## CdI2-type GeI2 (P-3m1)
r2SCAN+rVV10 shifted to the HSE06 gap results
ordinary refractive index at 589 nm: 3.20
index of refraction for c-polarized light (589 nm): 2.97